Computed values

formula  symmetry  case  functional  remark  result
SrRuIrGe2  I-4m2  -  r2SCAN  -  lightness (L*) 71; CIELAB red-green coordinate a* 4; yellowness (b*) 3; chroma (C*_ab) 5
IrGe4  Ccce, No. 68  -  r2SCAN  -  unscreened plasma energy of the conduction electrons 4.13 eV; smallest principal Drude plasma energy ħω_p 2.93 eV; solar energy absorption of an opaque layer 44 %; visible transmittance T_vis at a film thickness of 10 nm 20 %; mean imaginary part of the interband dielectric function from 800 to 2500 nm 26
HfCuZn  P-62m  -  r2SCAN  -  elastic modulus c11 218 GPa; elastic modulus c12 80.4 GPa; elastic modulus c13 123 GPa; elastic modulus c33 172 GPa; elastic modulus c44 105 GPa
Ca2Zn3  Cmcm, No. 63  -  r2SCAN  -  electronic density of states at the Fermi level N(E_F) 0.68 per eV per atom
C6H3I3  P212121  at 3 GPa  PET-MAD-S 1.6+D3(BJ) (machine-learned potential)  -  lowest q = 0 optical phonon frequency ν_opt (minus sign if imaginary) 32.89 cm-1
Sr3CoC3P3  P63/m, No. 176  -  PBEsol  doubtful: the gap is so narrow that the bands may be inverted  reciprocal of the direction-averaged inverse hole effective mass 0.629 m_e
Rb3TcO3  Cmcm, No. 63  -  r2SCAN  -  antiferromagnetic ordering temperature 6.3 K; mean-field ordering temperature 8.4 K; Curie–Weiss temperature -8.6 K; total magnon bandwidth W_mag 2.5 meV; highest magnon speed 1.2 km s⁻¹
U2Ir2Sn  P4/mbm, No. 127  -  HSE06  doubtful: it includes the strain energy of another functional's geometry  formation enthalpy -0.87 eV per atom